DFT results

With PBEsol+DMFT, we obtain for Sc2NiAs (Amm2) (-3% biaxial strain in the (001) plane) a Sommerfeld coefficient γ of 5.480 mJ/(mol K²).